When tetragonal AgBiF4 (space group I4_1/amd) is calculated with r2SCAN, the distance to the next valence band is 0.04 eV. When trigonal InGaSiF6 (space group P3m1) is calculated with r2SCAN, the distance to the next valence band is 0.27 eV. We ran r2SCAN on rhombohedral AgNbO3 (space group R3c) and found that its distance to the next valence band is 0.00 eV. When CaSb3O(PO4)3 (space group P21/m) is calculated with r2SCAN, the distance to the next valence band is 0.61 eV. When tetragonal C2H3InO5 (space group I-42d) is calculated with r²SCAN+rVV10, the distance to the next valence band is 0.00 eV. We ran r2SCAN on orthorhombic Ca3AlAs3 (space group Pnma) and found that its distance to the next valence band is 0.00 eV. We ran r2SCAN on orthorhombic Y3GaS6 (space group Cmc2_1) and found that its distance to the next valence band is 0.01 eV. When monoclinic ordered LaIn0.5Ga0.5O3 (space group P2_1/c) is calculated with r2SCAN, the distance to the next valence band is 0.00 eV. When orthorhombic C5H9LuN2O8 (space group C222_1) is calculated with r²SCAN+rVV10, the distance to the next valence band is 0.00 eV. We ran r2SCAN on LiTlZnSe2 (space group C2/m) and found that its distance to the next valence band is 0.31 eV. We ran r2SCAN on monoclinic CuAlTeS (space group Cc) and found that its distance to the next valence band is 0.17 eV. We ran r²SCAN+rVV10 on BaPa2S6 (space group P-31m) and found that its distance to the next valence band is 0.33 eV. We ran r²SCAN+rVV10 on rhombohedral FrK2Au3Sb2 (space group R-3m) and found that its distance to the next valence band is 0.26 eV. We ran r2SCAN on orthorhombic Li3BrCl2 (space group Fdd2) and found that its distance to the next valence band is 0.00 eV. We ran r2SCAN on trigonal ErTmO2(CN2) (space group P3m1) and found that its distance to the next valence band is 0.00 eV. When monoclinic Ca2Pd3O8 (space group C2/m) is calculated with r2SCAN, the distance to the next valence band is 0.05 eV. When monoclinic Cs3LaTm2Te6 (space group C2/m) is calculated with r²SCAN+rVV10, the distance to the next valence band is 0.00 eV. When monoclinic ordered Rb0.5Li0.5ReO4 (space group C2/m) is calculated with r2SCAN, the distance to the next valence band is 0.03 eV. We ran r2SCAN on rhombohedral Nd4Si3S12 (space group R3c) and found that its distance to the next valence band is 0.01 eV. When monoclinic Tb2OS2 (space group P2_1/c) is calculated with r2SCAN, the distance to the next valence band is 0.12 eV. We ran r²SCAN+rVV10 on monoclinic Cs4Zr3Se14 (space group C2/c) and found that its distance to the next valence band is 0.00 eV. We ran r²SCAN+rVV10 on monoclinic C7H4N4S (space group P2_1/c) and found that its distance to the next valence band is 0.04 eV. When cubic Sr3BiI3 (space group Pm-3m) is calculated with r²SCAN+rVV10, the distance to the next valence band is 0.00 eV. We ran r²SCAN+rVV10 on tetragonal PbSbSe2F (space group P4/nmm) and found that its distance to the next valence band is 0.04 eV.